First-principles data

r²SCAN+rVV10 run on I4/mmm ZrH2(101) on C2/m GaTe(20-1) (remark: this method failed a lab check: work of separation) finished: work of separation = 0.447 J/m²
r²SCAN+U run on Fe1 Na1 O8 Se2 in C2/m finished: mean on site force constant (Na) = 36 N/m, mean on site force constant (Fe) = 238 N/m, mean on site force constant (Se) = 924 N/m, mean on site force constant (O) = 267 N/m
r2SCAN meta-GGA run on Ca6Mg3Zn in P21/m finished: states at the Fermi level = 0.78 per eV per atom
r²SCAN with HSE06 band edges run on ReO3/GaP(001) contact (remark: this method failed its lab check) finished: electron barrier = 1.30 eV, hole barrier = 0.94 eV
r2SCAN meta-GGA run on Ag3 Au2 Ca2 in C2/m finished: plasma frequency = 5.02 eV, rms Fermi velocity = 8.09 ×10⁵ m/s, resistivity times mean free path = 16.7 ×10⁻¹⁶ Ω m², lowest plasma frequency = 4.80 eV, highest plasma frequency = 5.31 eV, resistivity times mean free path along best axis = 15.5 ×10⁻¹⁶ Ω m²
r2SCAN meta-GGA run on ScZr3C2 in P-3m1 finished: field gradient Vzz (Sc) = -0.28 ×10²¹ V/m², field gradient's asymmetry (Sc) = 0.00, quadrupole coupling size (Sc) = 1.48 MHz, highest NQR line (Sc) = 0.316 MHz, field gradient Vzz (Zr) = 1.97 ×10²¹ V/m², field gradient's asymmetry (Zr) = 0.97
r2SCAN meta-GGA run on MgInGaS4 in P4122 finished: energy of formation = -1.03 eV/atom
r2SCAN meta-GGA run on In6 La2 Rh1 Sn2 in P4/mmm finished: volume = 25.4 Å³/atom
r²SCAN+rVV10 run on Nd1 S2 Tl1 in R-3m, temp. 300 K finished: frequency below which heat is carried in 100 nm grains (50%) = 85 cm-1, frequency below which heat is carried in 100 nm grains (90%) = 185 cm-1
r²SCAN+U run on Fe3 O10 P2 in P21/c finished: isochoric specific heat at 298 K = 0.653 J/(g K)
r2SCAN meta-GGA run on strontium metavanadate in Pnma, O 1s photoelectron line, reference: IrO2, in space group 136 finished: binding energy from the valence band top = 527.70 eV, binding energy shift = -2.30 eV, initial state part of the shift = -3.44 eV, screening part of the shift = 1.13 eV
r2SCAN meta-GGA run on Mn6 Nb1 V5 in Cmmm finished: field gradient Vzz (Nb) = 0.38 ×10²¹ V/m², field gradient's asymmetry (Nb) = 0.88, quadrupole coupling size (Nb) = 2.95 MHz, highest NQR line (Nb) = 0.459 MHz
r2SCAN meta-GGA run on Cu2 Mg3 Rh1, (110)-oriented slab, ca. 9 Å thick, outermost magnesium exchanged for silver (remark: doubtful) finished: density of states within about 0.2 eV of the Fermi level = 0.370 states/eV per atom
HSE06 + SOC run on rock-salt silver(I) fluoride, holes in the valence band finished: Seebeck coefficient at 300 K (doping 1e+18 per cm³) = 835 μV/K, Seebeck coefficient at 300 K (doping 1e+19 per cm³) = 637 μV/K, Seebeck coefficient at 300 K (doping 1e+20 per cm³) = 438 μV/K, Seebeck coefficient at 300 K (doping 1e+21 per cm³) = 240 μV/K
HSE06 hybrid DFT run on FrPbAs in R3m finished: calculated band gap = 0.75 eV
r²SCAN+rVV10 run on As4 Au2 Ba3 in C2/m finished: states at Fermi level with spin-orbit coupling = 0.09 per eV per atom
r2SCAN meta-GGA run on Mg1 Ni3 Zn4 in P4/mmm finished: permittivity at 633 nm (ε1) = -3.7, permittivity at 633 nm (ε2) = 10
r2SCAN meta-GGA run on Co1 Fe14 Ir1 in Cmmm finished: states at Fermi level with spin-orbit coupling = 0.59 per eV per atom, cohesive energy with spin-orbit coupling = 4.79 eV/atom
r²SCAN + SOC run on Br6 Ca1 Sn2 in C2/m finished: valence spin splitting = 0.00 meV, valence spin splitting coefficient α = 0.00 eV Å, conduction spin splitting = 0.00 meV, conduction spin splitting coefficient α = 0.00 eV Å
r2SCAN meta-GGA run on Cu1 Ni2 Y3 in P4/mmm finished: colour CIELAB (L*) = 71, colour CIELAB (a*) = 2, colour CIELAB (b*) = 4, colour CIELAB (C*) = 5
HSE06 + SOC run on ordered In1.5Ga0.5O3 in Cmc21, electrons as charge carriers finished: highest power factor over relaxation time (300 K) = 1.9 ×10¹⁰ W/(m K² s), highest power factor over relaxation time (600 K) = 5.3 ×10¹⁰ W/(m K² s), highest power factor over relaxation time (900 K) = 9.5 ×10¹⁰ W/(m K² s)
r2SCAN meta-GGA run on Hf2C in Pnma finished: states at Fermi level with spin-orbit coupling = 0.55 per eV per atom, cohesive energy with spin-orbit coupling = 7.27 eV/atom
r2SCAN meta-GGA run on Mo1 Ni1 P8 in P-31c finished: density = 4.53 g/cm³, energy above competing phases = 17 meV/atom, cohesive energy = 4.05 eV/atom, states at Fermi level = 0.14 per eV per atom
SevenNet-l3i5 (machine-learned potential) run on Pd4 Ru2 Sc3 Zr3 in I4/mmm, -0.8% (110) biaxial strain finished: volume = 18.1 Å³/atom